Simulation summary

Formula & Space group & Functional & max. long-lived d moment (PM state) [Bohr magnetons] & Highest instantaneous on-site magnetic moment of the d electrons [Bohr magnetons] \\
\hline
Cu$_{4}$MnTe$_{3}$Se & No. 8 & PBEsol+DMFT & 3.812 & 3.925 \\
Pd$_{2}$Ni & No. 139 & PBEsol+DMFT & 0.736 & 1.065 \\